Computed values

r2SCAN predicts that Sc6N7 [P-3m1] (element: Sc) has an average Sc 2p3/2 screening shift of 1.06 eV.